First-principles data

## MgHfZnCd (space group Pmmm)
GGA-PBEsol results
conventional cell volume (Z = 1): 74.79 Å³

## Ce5Y2O13 (space group R3m)
r²SCAN results
cell volume (hexagonal axes, Z = 3): 835.2 Å³

## Fe3SO6 (space group R3)
PET-OMat-S (machine-learned potential) results
cell volume (hexagonal axes, Z = 3): 377.2 Å³

## LiBaP (space group P63/mmc)
GGA-PBEsol results
unit cell volume (6 atoms): 148.0 Å³

## SrMgCuSb2 (space group P3m1)
GGA-PBE results
unit cell volume (5 atoms): 140.5 Å³

## BaMg4Si3 (space group P4/mmm)
GGA-PBE results
unit-cell volume: 183.8 Å³
number of atoms in the cell: 8
volume per atom: 22.97 Å³

## Bi4Se3 (space group R-3m)
r2SCAN+D3(BJ) results
cell volume (hexagonal axes, 42 atoms): 1294 Å³

## InBiSe2 (space group R-3m)
r²SCAN results
cell volume V (hexagonal axes): 344.2 Å³
number of formula units Z: 3

## Sr2ZrRuO6 (space group I4/m)
MACE-MPA-0 (machine-learned potential) results
cell volume: 269.6 Å³
number of formula units Z: 2

## MnP-type iron(III) phosphide (space group Pnma)
GGA-PBE results
unit-cell volume: 90.81 Å³
number of atoms in the cell: 8

## HfZrSi2O8 (space group I-4)
revTPSS results
unit cell volume: 235.8 Å³
number of formula units Z: 2

## NbFeIr2 (space group P4/mmm)
GGA-PBEsol results
unit cell volume (4 atoms): 55.32 Å³